Calculated properties

TlBiMoO5 (P-1, triclinic) / PBEsol / unit cell volume (16 atoms) 292.6 Å³
TiRh7 (Fm-3m, cubic) / SevenNet-l3i5 (machine-learned potential) / unit cell volume (Z = 4) 457.1 Å³
SiTiN2O (I4mm, tetragonal) / r2SCAN / unit cell volume 123.1 Å³ / number of atoms in the cell 10
ordered In0.5Ga0.5N (Cm, monoclinic) / PBEsol / unit cell volume (24 atoms) 318.4 Å³
Li10Fe2N7 (P1, triclinic) / r2SCAN / unit cell volume 185.2 Å³ / number of formula units Z 1 / volume per atom 9.750 Å³
Ba2CdBi2 (Cmc21, orthorhombic) / PBEsol / unit cell volume 768.4 Å³ / number of atoms in the cell 20
SbBiO4 (Cmcm, orthorhombic) / LDA / volume of the conventional unit cell (Z = 4) 321.7 Å³
Si2GeSn (Fmm2, orthorhombic) / optB88-vdW / unit-cell volume 420.2 Å³ / number of formula units Z 4
KBr (Pm-3m, cubic) / LDA / conventional cell volume (Z = 1) 56.20 Å³
AgPd (P3m1, trigonal) / rev-vdW-DF2 / conventional cell volume 64.80 Å³ / number of atoms in the cell 4
Ca2AuBi (P4/mmm, tetragonal) / r2SCAN+rVV10 / volume of the conventional unit cell (Z = 1) 105.5 Å³
PtAu3Al8 (Pm-3m, cubic) / rMS-RPBEl / unit cell volume 217.2 Å³ / number of formula units Z 1